## KPd2F6 [#148]
hybrid DFT (HSE06) results
magnetic moment per formula unit: 0.00 μB

## W2ReN3 [#123]
DFT (r2SCAN) results
total magnetic moment: 0.00 μB/formula unit